- Y2P4O13 [C2221], electrons in the conduction band: HSE06 + spin-orbit coupling Seebeck coefficient at 300 K (doping 1e+18 per cm³) -416 μV/K, Seebeck coefficient at 300 K (doping 1e+19 per cm³) -224 μV/K, Seebeck coefficient at 300 K (doping 1e+20 per cm³) -75 μV/K
- BaLa2Ti3O10 [Cmcm], holes: HSE06 + spin-orbit coupling Seebeck coefficient at 300 K (doping 1e+18 per cm³) 687 μV/K, Seebeck coefficient at 300 K (doping 1e+19 per cm³) 489 μV/K, Seebeck coefficient at 300 K (doping 1e+20 per cm³) 294 μV/K, Seebeck coefficient at 300 K (doping 1e+21 per cm³) 126 μV/K
- Ag2CdSiO4 [I-4], hole transport: HSE06 + spin-orbit coupling Seebeck coefficient at 300 K (doping 1e+18 per cm³) 518 μV/K, Seebeck coefficient at 300 K (doping 1e+19 per cm³) 322 μV/K, Seebeck coefficient at 300 K (doping 1e+20 per cm³) 143 μV/K, Seebeck coefficient at 300 K (doping 1e+21 per cm³) 37 μV/K
- RbLiCrO4 [P31c], electrons in the conduction band: HSE06 + spin-orbit coupling (remark: The electrons are so heavy that they may hop rather than move in bands, which the calculation assumes) Seebeck coefficient at 300 K (doping 1e+18 per cm³) -803 μV/K, Seebeck coefficient at 300 K (doping 1e+19 per cm³) -605 μV/K, Seebeck coefficient at 300 K (doping 1e+20 per cm³) -406 μV/K, Seebeck coefficient at 300 K (doping 1e+21 per cm³) -207 μV/K
- Ag2CdGeTe4 [I-4], holes: HSE06 + spin-orbit coupling Seebeck coefficient at 300 K (doping 1e+18 per cm³) 423 μV/K, Seebeck coefficient at 300 K (doping 1e+19 per cm³) 239 μV/K, Seebeck coefficient at 300 K (doping 1e+20 per cm³) 96 μV/K, Seebeck coefficient at 300 K (doping 1e+21 per cm³) 29 μV/K
- C4H14CaN2O7 [P-1], hole transport: HSE06 + spin-orbit coupling Seebeck coefficient at 300 K (doping 1e+18 per cm³) 687 μV/K, Seebeck coefficient at 300 K (doping 1e+19 per cm³) 488 μV/K, Seebeck coefficient at 300 K (doping 1e+20 per cm³) 292 μV/K, Seebeck coefficient at 300 K (doping 1e+21 per cm³) 103 μV/K
- MgHgCd2Se4 [I-42m], hole transport: r²SCAN + spin-orbit coupling (remark: The undoped crystal's own electrons and holes change the coefficient by 10 μV/K or more up to 10¹⁸ per cm³ at 900 K, and the second set's often at heavier doping and lower temperature too. Those values hang on the gap, and on giving electrons and holes the same relaxation time. r2SCAN usually makes a gap too narrow. HSE06 gives these bands a gap of 1.50 eV) Seebeck coefficient at 300 K (doping 1e+18 per cm³) 527 μV/K, Seebeck coefficient at 300 K (doping 1e+19 per cm³) 331 μV/K, Seebeck coefficient at 300 K (doping 1e+20 per cm³) 153 μV/K, Seebeck coefficient at 300 K (doping 1e+21 per cm³) 54 μV/K
- CaPtF6 [R-3], hole transport: HSE06 + spin-orbit coupling (remark: The holes are so heavy that they may hop rather than move in bands, which the calculation assumes) Seebeck coefficient at 300 K (doping 1e+18 per cm³) 828 μV/K, Seebeck coefficient at 300 K (doping 1e+19 per cm³) 629 μV/K, Seebeck coefficient at 300 K (doping 1e+20 per cm³) 431 μV/K, Seebeck coefficient at 300 K (doping 1e+21 per cm³) 234 μV/K
- ZnSb2F8 [C2/m], electrons in the conduction band: HSE06 + spin-orbit coupling Seebeck coefficient at 300 K (doping 1e+18 per cm³) -608 μV/K, Seebeck coefficient at 300 K (doping 1e+19 per cm³) -411 μV/K, Seebeck coefficient at 300 K (doping 1e+20 per cm³) -225 μV/K, Seebeck coefficient at 300 K (doping 1e+21 per cm³) -98 μV/K
- Cu4HfS4 [I-42m], electrons in the conduction band: r²SCAN + spin-orbit coupling Seebeck coefficient at 300 K (doping 1e+18 per cm³) -503 μV/K, Seebeck coefficient at 300 K (doping 1e+19 per cm³) -308 μV/K, Seebeck coefficient at 300 K (doping 1e+20 per cm³) -138 μV/K, Seebeck coefficient at 300 K (doping 1e+21 per cm³) -41 μV/K
- ErHCl [R-3m], electrons in the conduction band: r²SCAN + spin-orbit coupling (remark: The undoped crystal's own electrons and holes change the coefficient by 10 μV/K or more up to 10²¹ per cm³ at 300 K, up to 10²¹ at 600 K and up to 10²¹ at 900 K, and the second set's often at heavier doping and lower temperature too. Those values hang on the overlap, and on giving electrons and holes the same relaxation time. r2SCAN can close a real gap. In the DFT code and without spin-orbit coupling, HSE06 gives these bands no gap) Seebeck coefficient at 300 K (doping 1e+18 per cm³) -23 μV/K, Seebeck coefficient at 300 K (doping 1e+19 per cm³) -23 μV/K, Seebeck coefficient at 300 K (doping 1e+20 per cm³) -24 μV/K, Seebeck coefficient at 300 K (doping 1e+21 per cm³) -22 μV/K
- Li4Ba3Sb4 [Immm], electrons in the conduction band: HSE06 + spin-orbit coupling Seebeck coefficient at 300 K (doping 1e+18 per cm³) -22 μV/K, Seebeck coefficient at 300 K (doping 1e+19 per cm³) -88 μV/K, Seebeck coefficient at 300 K (doping 1e+20 per cm³) -97 μV/K
- Bi2Sn2Te5 [P-3m1], electrons in the conduction band: HSE06 + spin-orbit coupling Seebeck coefficient at 300 K (doping 1e+18 per cm³) 119 μV/K, Seebeck coefficient at 300 K (doping 1e+19 per cm³) 11 μV/K, Seebeck coefficient at 300 K (doping 1e+20 per cm³) -45 μV/K
- Li6Si2O7 [P-421m], electrons in the conduction band: r²SCAN + spin-orbit coupling Seebeck coefficient at 300 K (doping 1e+18 per cm³) -438 μV/K, Seebeck coefficient at 300 K (doping 1e+19 per cm³) -244 μV/K, Seebeck coefficient at 300 K (doping 1e+20 per cm³) -87 μV/K, Seebeck coefficient at 300 K (doping 1e+21 per cm³) -24 μV/K
- ZrW2O8 [P213], hole transport: r²SCAN + spin-orbit coupling (remark: The holes are so heavy that they may hop rather than move in bands, which the calculation assumes) Seebeck coefficient at 300 K (doping 1e+18 per cm³) 757 μV/K, Seebeck coefficient at 300 K (doping 1e+19 per cm³) 559 μV/K, Seebeck coefficient at 300 K (doping 1e+20 per cm³) 361 μV/K, Seebeck coefficient at 300 K (doping 1e+21 per cm³) 167 μV/K
- ordered Cd0.75Zn0.25O [Cmmm], electrons in the conduction band: HSE06 + spin-orbit coupling Seebeck coefficient at 300 K (doping 1e+18 per cm³) -278 μV/K, Seebeck coefficient at 300 K (doping 1e+19 per cm³) -109 μV/K, Seebeck coefficient at 300 K (doping 1e+20 per cm³) -28 μV/K